r²SCAN gives Sb5Ga3N4As4 (R3m) a cell volume V (hexagonal axes, Z = 3) of 1076 Å³.
PET-OMat-S (machine-learned potential) gives V3Mo2Rh (P4/mmm) a cell volume V of 85.83 Å³ and a number of formula units Z of 1.